Computed values

Compound & Symmetry & System & Theory & Remark & Result \\
\hline
Ca2Rh4InSn3 & P-4m2, no. 115 & - & DFT-r2SCAN & - & resistivity times mean free path along worst axis 25.9 ×10⁻¹⁶ Ω m² \\
LuBiO3 & Pnma & interstitial Bi & r²SCAN with HSE06 band edges & further charges may be stable & transition level above valence band (+5/+3) 0.43 eV; transition level below conduction band (+5/+3) 3.53 eV; transition level above valence band (+3/+1) 1.81 eV; transition level below conduction band (+3/+1) 2.15 eV \\
Ga3PTe3 & Cm, no. 8 & hole-type charge carriers & r²SCAN + SOC & The undoped crystal's own electrons and holes change the coefficient by 10 μV/K or more up to 10¹⁹ per cm³ at 300 K, up to 10²⁰ at 600 K and up to 10²⁰ at 900 K, and the second set's often at heavier doping and lower temperature too. Those values, of which some even have their sign reversed, hang on the gap, and on giving electrons and holes the same relaxation time. r2SCAN usually makes a gap too narrow. HSE06 gives these bands a gap of 0.38 eV & Seebeck coefficient at 600 K (doping 1e+18 per cm³) -75 μV/K; Seebeck coefficient at 600 K (doping 1e+19 per cm³) -11 μV/K; Seebeck coefficient at 600 K (doping 1e+20 per cm³) 169 μV/K; Seebeck coefficient at 600 K (doping 1e+21 per cm³) 49 μV/K \\
Zn4O3S & I-42m, no. 121 & hole-type charge carriers & HSE06 + SOC & - & Seebeck coefficient at 300 K (doping 1e+18 per cm³) 680 μV/K; Seebeck coefficient at 300 K (doping 1e+19 per cm³) 482 μV/K; Seebeck coefficient at 300 K (doping 1e+20 per cm³) 287 μV/K; Seebeck coefficient at 300 K (doping 1e+21 per cm³) 118 μV/K \\
ScSbSe3 & R3m, no. 160 & - & HSE06 + SOC & - & undoped conductivity over relaxation time (600 K) 0.00029 ×10¹⁸ per Ω m s; undoped conductivity over relaxation time (900 K) 0.012 ×10¹⁸ per Ω m s \\
Mg3Zn4 & P63/m, no. 176 & - & DFT-r2SCAN & - & states at the Fermi level per eV per atom of its element (Zn 3d) 0.005 \\
Lu2Co(SO4)2(TeO3)2 & P-1, no. 2 & - & r²SCAN+U & - & electrons per atom (filled shells, O 2p) 4.9; band centre from the valence band top (filled shells, O 2p) -3.42 eV \\
CsDyCdTe3 & Cmcm, no. 63 & - & r²SCAN+rVV10 & - & mean on site force constant (Cs) 24 N/m; mean on site force constant (Dy) 85 N/m; mean on site force constant (Cd) 83 N/m; mean on site force constant (Te) 82 N/m \\
La2Pa2Te7 & Imm2, no. 44 & - & r²SCAN+rVV10 & - & magnetisation 0.064 T; spin polarisation at Fermi level 62 % \\
La(CN2)F & Cmcm, no. 63 & N 1s level & DFT-HSE06 & - & binding energy from the valence band top 395.45 eV \\
SnMoS2Se2 & C2/m, no. 12 & - & mBEEF & - & calculated band gap 0.0 eV \\
cubic CuI(110)/ZnTe(110) & - & - & r²SCAN+rVV10 & - & work of separation 0.691 J/m²; shortest distance across 2.52 Å; interface dipole 0.00850 eV \\
OsPt3 & R-3m & - & DFT-r2SCAN & - & volume 15 Å³/atom \\
CaFePtSi2 & I-4m2 & - & MACE-MPA-0 (machine-learned potential) & - & volume 16 Å³/atom \\
YAgSi2 & Cmcm, no. 63 & - & DFT-r2SCAN & - & absorption of a small sphere in water (400 to 700 nm) 15 μm²/μm³; absorption of a small sphere in water (700 to 1350 nm) 5.3 μm²/μm³ \\
wurtzite ZnO & - & - & r²SCAN + SOC & The undoped crystal's own electrons and holes change the coefficient by 10 μV/K or more up to 10¹⁸ per cm³ at 900 K, and the second set's often at heavier doping and lower temperature too. Those values hang on the gap, and on giving electrons and holes the same relaxation time. r2SCAN usually makes a gap too narrow. HSE06 gives these bands a gap of 2.52 eV & undoped Seebeck coefficient (a, 900 K) -532 μV/K; undoped Seebeck coefficient (c, 900 K) -569 μV/K \\
ScZr5In3 & P63/mcm & - & DFT-r2SCAN & - & electrons per atom (filled shells, In 5p) 2.5; band centre from the Fermi level (filled shells, In 5p) -2.05 eV \\
LiMnH3 & Pmmn, no. 59 & - & DFT-r2SCAN & - & field gradient Vzz (Li) 0.08 ×10²¹ V/m²; field gradient's asymmetry (Li) 0.94; quadrupole coupling size (Li) 0.081 MHz; highest NQR line (Li) 0.046 MHz; field gradient Vzz (Mn) 2.70 ×10²¹ V/m²; field gradient's asymmetry (Mn) 0.63 \\
hafnon (HfSiO4) & - & interstitial H atom adjacent to a vacant Si site (H_i–Va_Si) & DFT-HSE06 & the host may rearrange around v_Si–H_i(+1); v_Si(0) can rearrange into a lower defect; v_Si can rearrange into a lower defect & binding energy (positive if they attract) (v_Si(0) + H_i(+1) → v_Si–H_i(+1)) 2.60 eV \\
KErTe2 & R-3m & - & r²SCAN+rVV10 shifted to the HSE06 gap & 4f levels left out & calculated onset above band gap 1.13 eV; onset of direct absorption at 10 per μm 3.11 eV; direct absorption at 589 nm 0.00 per μm; efficiency of an ideal solar cell 0.5 μm thick by direct absorption 2.1 % \\
chalcopyrite Ga0.5Al0.5P & - & vacant Al site (Va_Al) & r²SCAN with HSE06 band edges & further charges may be stable & transition level above valence band (-2/-3) 1.68 eV; transition level below conduction band (-2/-3) 0.61 eV \\
BaIrPb & P4/nmm, no. 129 & - & AM05 & - & density of states within about 0.2 eV of the Fermi level 0.820 states/eV per atom \\
CaMg5Ga2 & Immm, no. 71 & - & DFT-r2SCAN & - & electrons per atom (filled shells, Ga 4s) 1.7; band centre from the Fermi level (filled shells, Ga 4s) -6.33 eV; electrons per atom (filled shells, Ga 4p) 3.8; band centre from the Fermi level (filled shells, Ga 4p) -2.04 eV \\
Pm3Nb2N6 & I4/mmm, no. 139 & - & PBEsol+DMFT at 600 K & 4f levels left out & magnetic ions' share of the states at the poorer edge of the gap by DMFT, taken as 0 if there is no gap or a wide band sets it 0.00 % \\